Simulation summary

With r²SCAN+rVV10 and r²SCAN, we obtain for Ba$_2$CaAs$_2$ (P2$_1$/c) a strongest infrared line of 209 cm-1, a strongest infrared line's intensity of 175 km/mol, a total infrared intensity of 1240 km/mol and a highest polar longitudinal frequency of 251 cm-1.
With r²SCAN+rVV10 and PBEsol+U, we obtain for BaFe$_2$Se$_3$ (Pm) a strongest infrared line of 202 cm-1, a strongest infrared line's intensity of 198 km/mol and a total infrared intensity of 807 km/mol.